* amorphous As31Ga29Se40: r2SCAN with HSE06's shift (remark: a learned potential made the glass; this method failed a lab check: Tauc gap, between like materials) calculated Tauc gap 1.47 eV
* glassy Ge$_{36}$Si$_5$Se$_{59}$: r2SCAN with HSE06's shift (remark: a learned potential made the glass; this method failed a lab check: Tauc gap, between like materials) calculated Tauc gap 1.298 eV
* glassy Si$_{0.63}$Al$_{0.21}$Y$_{0.1}$B$_{0.06}$O$_{0.797}$N$_{0.679}$: r2SCAN with HSE06's shift (remark: a learned potential made the glass) calculated Tauc gap 4.901 eV, refractive index at 633 nm 1.787
* glassy Ge$_{17}$Sb$_{36}$Te$_{47}$: r2SCAN with HSE06's shift (remark: a learned potential made the glass; this method failed a lab check: Tauc gap, between like materials) calculated Tauc gap 0.433 eV
* glassy As$_{24}$Se$_{76}$: r2SCAN with HSE06's shift (remark: a learned potential made the glass; this method failed a lab check: Tauc gap, between like materials) calculated Tauc gap 1.500 eV
* glassy (HfO$_2$)$_{0.907}$(La$_2$O$_3$)$_{0.066}$(Al$_2$O$_3$)$_{0.027}$: r2SCAN with HSE06's shift (remark: a learned potential made the glass) calculated Tauc gap 5.481 eV, refractive index at 633 nm 2.065
* amorphous Ge40In14Se46: r2SCAN with HSE06's shift (remark: a learned potential made the glass; this method failed a lab check: Tauc gap, between like materials) calculated Tauc gap 0.506 eV
* glassy 42.3Nb$_2$O$_5$·46.2TiO$_2$·11.5Ta$_2$O$_5$: r2SCAN with HSE06's shift (remark: a learned potential made the glass) calculated Tauc gap 4.067 eV, refractive index at 633 nm 2.247
* glassy 67.5HfO$_2$·21.9Al$_2$O$_3$·10.6Ta$_2$O$_5$: r2SCAN with HSE06's shift (remark: a learned potential made the glass) calculated Tauc gap 5.088 eV, refractive index at 633 nm 1.981
* glassy Ge$_{35}$Si$_{26}$Se$_{39}$: r2SCAN with HSE06's shift (remark: a learned potential made the glass; this method failed a lab check: Tauc gap, between like materials) calculated Tauc gap 0.913 eV
* glassy SiO$_{0.068}$N$_{1.288}$: r2SCAN with HSE06's shift (remark: a learned potential made the glass) calculated Tauc gap 4.60 eV, refractive index at 633 nm 2.029
* amorphous Sb22Ag9Te69: r2SCAN with HSE06's shift (remark: a learned potential made the glass; this method failed a lab check: Tauc gap, between like materials) calculated Tauc gap 0.475 eV
* glassy 39HfO$_2$·35.2TiO$_2$·14.5Al$_2$O$_3$·11.3Y$_2$O$_3$: r2SCAN with HSE06's shift (remark: a learned potential made the glass) calculated Tauc gap 4.463 eV, refractive index at 633 nm 2.060
* glassy (HfO$_2$)$_{0.67}$(ZrO$_2$)$_{0.33}$: r2SCAN with HSE06's shift (remark: a learned potential made the glass) calculated Tauc gap 5.256 eV, refractive index at 633 nm 2.118
* glassy 76.5HfO$_2$·23.5La$_2$O$_3$: r2SCAN with HSE06's shift (remark: a learned potential made the glass) calculated Tauc gap 5.435 eV, refractive index at 633 nm 2.067
* amorphous Hf51Al23Sc18Zr8 oxynitride with 43% N: r2SCAN with HSE06's shift (remark: a learned potential made the glass) calculated Tauc gap 3.48 eV, refractive index at 633 nm 2.345
* glassy Ga$_5$Ge$_{16}$Se$_{79}$: r2SCAN with HSE06's shift (remark: a learned potential made the glass; this method failed a lab check: Tauc gap, between like materials) calculated Tauc gap 1.657 eV
* melt-quenched amorphous HfO₂-SrO (molar ratio 76:24): r2SCAN with HSE06's shift (remark: a learned potential made the glass) calculated Tauc gap 5.559 eV, refractive index at 633 nm 1.987
* glassy Sb$_{47}$S$_{53}$: r2SCAN with HSE06's shift (remark: a learned potential made the glass; this method failed a lab check: Tauc gap, between like materials) calculated Tauc gap 1.288 eV
* amorphous Ga19Hf18Ti5Te58 oxide: r2SCAN with HSE06's shift (remark: a learned potential made the glass) calculated Tauc gap 3.85 eV, refractive index at 633 nm 2.069
* glassy (ZrO$_2$)$_{0.93}$(Y$_2$O$_3$)$_{0.07}$: r2SCAN with HSE06's shift (remark: a learned potential made the glass) calculated Tauc gap 5.104 eV, refractive index at 633 nm 2.178
* amorphous Ge20S68Te12: r2SCAN with HSE06's shift (remark: a learned potential made the glass; this method failed a lab check: Tauc gap, between like materials) calculated Tauc gap 1.698 eV
* glassy (Al$_2$O$_3$)$_{0.739}$(WO$_3$)$_{0.261}$: r2SCAN with HSE06's shift (remark: a learned potential made the glass) calculated Tauc gap 4.269 eV, refractive index at 633 nm 1.754
* amorphous Hf76Ti13La11 oxide: r2SCAN with HSE06's shift (remark: a learned potential made the glass) calculated Tauc gap 4.374 eV, refractive index at 633 nm 2.128